DFT results

CN2TaW2 (P-6m2, No. 187) by PET-MAD-S 1.6 (machine-learned potential) → unit-cell volume (6 atoms) 62.95 Å³, volume per atom 10.49 Å³
CO2 (Cmce, No. 64) by r2SCAN+rVV10 (remark: doubtful) → conventional cell volume (12 atoms) 161.7 Å³, volume per atom 13.48 Å³